orthorhombic K2PdPoSe in Imm2 / HSE06 with spin-orbit coupling / HSE06 spin splitting at the conduction band minimum 226 meV / valley splitting at the valence band maximum (HSE06) 0.000 meV / direct–fundamental bandgap difference ΔE_g in HSE06 with SOC 1.12 eV